We ran the study of adsorption in HSE06 (starting from r2SCAN's structures) on the (110) surface plane of chalcopyrite copper aluminum diselenide [I4̄2d, #122] and found that its adsorption energy of S by HSE06 is 0.60 eV.